DFT results

| Crystal | Space group | Theory | Remark | Result |
|---|---|---|---|---|
| Ba3Lu2O6 | P4_2/ncm | DFT (r2SCAN) | - | conventional cell volume 791.6 Å³; number of formula units Z 4 |
| Sc4S2TeSeH4 | C2/m | DFT (r2SCAN) | - | conventional cell volume (24 atoms) 335.8 Å³ |
| PbSn4Te5 | I4/mmm | DFT (PBE) | - | conventional cell volume (20 atoms) 677.3 Å³ |
| HOF | P2_12_12_1 | r²SCAN+rVV10 | - | conventional cell volume 107.3 Å³; number of formula units Z 4; volume per atom 8.940 Å³ |
| Cs2HgPb | Cmcm | DFT (r2SCAN) | - | conventional cell volume (16 atoms) 767.7 Å³; volume per atom 47.98 Å³ |
| rutile ZnF2 | P42/mnm | DFT (PBEsol) | - | conventional cell volume (6 atoms) 69.52 Å³; volume per atom 11.59 Å³ |
| Sr3Au2Al2O5 | I213 | DFT (r2SCAN) | - | conventional cell volume 857.8 Å³; number of atoms in the cell 48; volume per atom 17.87 Å³ |
| As2Se3 | R-3m | r²SCAN+D4 | - | conventional cell volume (hexagonal axes) 348.2 Å³; number of formula units Z 3; volume per atom 23.21 Å³ |
| Ca2Co3Au | R-3m | DFT-LDA | - | conventional cell volume (hexagonal axes, Z = 3) 278.6 Å³ |
| LiMgTiSbO6 | R3 | DFT (r2SCAN) | - | conventional cell volume (hexagonal axes) 321.3 Å³; number of atoms in the cell 30; volume per atom 10.71 Å³ |
| silver bismuth ditelluride (AgBiTe2) | R3m | hybrid DFT (HSE06) | doubtful: it relaxed to a cell whose proportions differ from the given one's by over 8% | conventional cell volume (hexagonal axes) 455.4 Å³; number of formula units Z 3; volume per atom 37.95 Å³ |
| Tl6MoO12 | R-3 | revPBE0 | - | conventional cell volume (hexagonal axes, 57 atoms) 776.0 Å³; volume per atom 13.61 Å³ |